DFT results

[LDA] wurtzite ZnS (P63mc, no. 186), +2.25% [1-100]/[0001] shear strain: ΔE vs. the undeformed cell = 0.901 meV atom⁻¹, shear stress = 0.686 GPa
[HISS] Y3CuSe6 (P-1), +3% uniaxial strain along [001]: ΔE vs. the undeformed cell = 4.763 meV atom⁻¹, longitudinal stress in uniaxial tension (+) or compression (−) = 1.991 GPa
[r2SCAN] SrRu2O6 (P-31m, no. 162), biaxial ε∥ = -0.8%, (10-10) plane: ΔE vs. the undeformed cell = 0.601 meV atom⁻¹, average in-plane stress (tensile positive) = -0.968 GPa
[rigid-ion Morse (force field)] Mg2GeO4 (I-42d, no. 122), biaxial ε∥ = +1.5%, (001) plane: ΔE vs. the undeformed cell = 0.962 meV atom⁻¹, average in-plane stress (tensile positive) = 0.896 GPa
[LDA] ordered Sc0.5In0.5N (R-3m, no. 166), biaxial ε∥ = +1.6%, (0001) plane: ΔE vs. the undeformed cell = 8.298 meV atom⁻¹, average in-plane stress (tensile positive) = 6.971 GPa
[GFN1-xTB (tight binding)] SnSi4Ge4C (Cm, no. 8), biaxial ε∥ = +0.75%, (100) plane: ΔE vs. the undeformed cell = 1.070 meV atom⁻¹, average in-plane stress (tensile positive) = 1.099 GPa
[PBEsol] B6Sb5P (P31m, no. 157), +4.5% [11-20]/[0001] shear strain: ΔE vs. the undeformed cell = 8.282 meV atom⁻¹, shear stress = 3.556 GPa
[r2SCAN] MgCd3Zn2Se6 (P3m1, no. 156), biaxial ε∥ = +2.4%, (11-20) plane: ΔE vs. the undeformed cell = 8.202 meV atom⁻¹, average in-plane stress (tensile positive) = 2.089 GPa
[PET-OMat-S (machine-learned potential)] MoPt2 (Immm, no. 71), -0.5% uniaxial strain parallel to [100]: ΔE vs. the undeformed cell = 0.352 meV atom⁻¹, longitudinal stress in uniaxial tension (+) or compression (−) = -1.479 GPa
[PBEsol] CdMg3S2Te2 (Pm, no. 6), biaxial ε∥ = -1.5%, (001) plane: ΔE vs. the undeformed cell = 3.094 meV atom⁻¹, average in-plane stress (tensile positive) = -1.199 GPa
[MACE-MPA-0 (machine-learned potential)] MgMnCoPt (P-42m, no. 111), +2% biaxial strain parallel to (100), zero out-of-plane strain: ΔE vs. the undeformed cell = 9.620 meV atom⁻¹, average in-plane stress (tensile positive) = 5.176 GPa
[PET-OMat-S (machine-learned potential)] LiNbFeSn (F-43m, no. 216), biaxial ε∥ = +1%, (001) plane: ΔE vs. the undeformed cell = 2.285 meV atom⁻¹, average in-plane stress (tensile positive) = 2.471 GPa
[SG4] Mg6Si2NF (Fm-3m, no. 225), biaxial ε∥ = -1.6%, (111) plane: ΔE vs. the undeformed cell = 4.125 meV atom⁻¹, average in-plane stress (tensile positive) = -2.654 GPa
[PET-MAD-S 1.6+D3(BJ) (machine-learned potential)] PbCd4Se5 (Imm2, no. 44), -4.5% uniaxial strain parallel to [001]: ΔE vs. the undeformed cell = 1.839 meV atom⁻¹, longitudinal stress in uniaxial tension (+) or compression (−) = -0.357 GPa
[LDA] Hf2SnSe6 (P-3m1, no. 164), biaxial ε∥ = +1.5%, (0001) plane: ΔE vs. the undeformed cell = 4.673 meV atom⁻¹, average in-plane stress (tensile positive) = 2.047 GPa
[HSE06] SrCaY2Au4Zn4 (C2/m), +2.4% biaxial strain in the (001) plane, other dimensions held: ΔE vs. the undeformed cell = 10.61 meV atom⁻¹, average in-plane stress (tensile positive) = 2.960 GPa
[MACE-MPA-0 (machine-learned potential)] La3Ni4Ga2 (C2/m), -1.6% biaxial strain in the (100) plane: ΔE vs. the undeformed cell = 2.828 meV atom⁻¹, average in-plane stress (tensile positive) = -1.368 GPa
[r2SCAN] Hf2Ge (I4/mcm, no. 140), +1.6% biaxial strain parallel to (110), zero out-of-plane strain: ΔE vs. the undeformed cell = 10.04 meV atom⁻¹, average in-plane stress (tensile positive) = 5.043 GPa
[MACE-MPA-0 (machine-learned potential)] PbCO2Cl (C2/m, no. 12), biaxial ε∥ = +2%, (010) plane: ΔE vs. the undeformed cell = 1.479 meV atom⁻¹, average in-plane stress (tensile positive) = 0.606 GPa
[PET-MAD-S 1.6+D3(BJ) (machine-learned potential)] AgCuGa2Te3S (Cm, no. 8), biaxial ε∥ = +1.5%, (001) plane: ΔE vs. the undeformed cell = 2.191 meV atom⁻¹, average in-plane stress (tensile positive) = 0.895 GPa
[r2SCAN] chalcopyrite BeSiN2 (I-42d), +1.5% biaxial strain in the (100) plane, other dimensions held: ΔE vs. the undeformed cell = 6.058 meV atom⁻¹, average in-plane stress (tensile positive) = 7.997 GPa
[MS-B86bl] orthorhombic-II HfO2, +2.4% biaxial strain parallel to (001), zero out-of-plane strain: ΔE vs. the undeformed cell = 17.40 meV atom⁻¹, average in-plane stress (tensile positive) = 11.57 GPa
[rVV10] GeBi4Te7 (P-3m1, no. 164), -3% biaxial strain parallel to (0001), zero out-of-plane strain: ΔE vs. the undeformed cell = 18.71 meV atom⁻¹, average in-plane stress (tensile positive) = -3.072 GPa
[PBEsol] RuFeP4 (P2/m, no. 10), biaxial ε∥ = -1%, (001) plane: ΔE vs. the undeformed cell = 4.123 meV atom⁻¹, average in-plane stress (tensile positive) = -4.990 GPa